Calculated properties

compound  symmetry  theory  states at the Fermi level [per eV per atom]
monoclinic K₂Pd₂NpSe₄  #12  r2SCAN+rVV10  0.57
monoclinic YAg₂Au₈  #12  DFT-r2SCAN  0.27
orthorhombic La₂PdPtGe₄  #38  DFT-r2SCAN  0.33
La6As2TeSe3  C2/m  r2SCAN+rVV10  0.42